PdAuSn(110) surface (space group I4mm), 7.5 Å slab; PBEsol+DMFT; Sommerfeld coefficient: 2.574 mJ/(mol K²)
V₂Pd₂AgAu (space group C2); PBEsol+DMFT; Sommerfeld coefficient: 19.974 mJ/(mol K²)
Y₂RuPt₃Si₄ (space group P-4m2); PBEsol+DMFT; Sommerfeld coefficient: 6.99 mJ/(mol K²)
TaVSi₄ (space group Cm); PBEsol+DMFT; Sommerfeld coefficient: 9.846 mJ/(mol K²)
Ni2Sn3, (0001) film, about 12 Å thick, with Al for the outermost Sn; PBEsol+DMFT; Sommerfeld coefficient: 3.445 mJ/(mol K²)
HfRhNiZn (space group I-4m2); PBEsol+DMFT; Sommerfeld coefficient: 3.484 mJ/(mol K²)
MnAl₂Ge (space group Cmcm); PBEsol+DMFT; Sommerfeld coefficient: 10.068 mJ/(mol K²)
CrAl (space group Imma), (110) surface, 3.7 Å film; PBEsol+DMFT; Sommerfeld coefficient: 7.424 mJ/(mol K²)
TaCoNiGa (space group F-43m); PBEsol+DMFT; Sommerfeld coefficient: 13.216 mJ/(mol K²)
NbPtSi (space group P6₃mc); PBEsol+DMFT; Sommerfeld coefficient: 6.468 mJ/(mol K²)
NiTi (space group I4/mmm); PBEsol+DMFT; Sommerfeld coefficient: 9.060 mJ/(mol K²)
PdNi5Te6Se2 (space group R3m), at 1.5 GPa; PBEsol+DMFT; Sommerfeld coefficient: 29.58 mJ/(mol K²)
TaCrB₂ (space group Pm); PBEsol+DMFT; Sommerfeld coefficient: 6.844 mJ/(mol K²)
Gd₂Pd₆In (space group P-3m1), ε_[0001] = -1.5%, uniaxial; PBEsol+DMFT; Sommerfeld coefficient: 6.642 mJ/(mol K²)
Co₂PdNi₃ (space group P2/m); PBEsol+DMFT; Sommerfeld coefficient: 152.70 mJ/(mol K²)
Mg₂Ru₂Ga₃ (space group C2/m); PBEsol+DMFT; Sommerfeld coefficient: 10.311 mJ/(mol K²)
V₆InSb (space group Pm-3); PBEsol+DMFT; Sommerfeld coefficient: 40.808 mJ/(mol K²)
PtPdTe₄ (space group P-3m1); PBEsol+DMFT; Sommerfeld coefficient: 6.240 mJ/(mol K²)
Ru₂NiAl₃ (space group P4/mmm); PBEsol+DMFT; Sommerfeld coefficient: 7.944 mJ/(mol K²)
CaFeNiSi2 (space group I-4m2), (100) surface, 7.7 Å film; PBEsol+DMFT; Sommerfeld coefficient: 40.325 mJ/(mol K²)
CrRu₆Sn (space group P4/mmm); PBEsol+DMFT; Sommerfeld coefficient: 28.896 mJ/(mol K²)
B2 RuGa (space group Pm-3m); PBEsol+DMFT; Sommerfeld coefficient: 5.320 mJ/(mol K²)
Fe₃Si₂ (space group R-3m); PBEsol+DMFT; Sommerfeld coefficient: 57.50 mJ/(mol K²)
TiFe₄Pd (space group F-43m); PBEsol+DMFT; Sommerfeld coefficient: 175.38 mJ/(mol K²)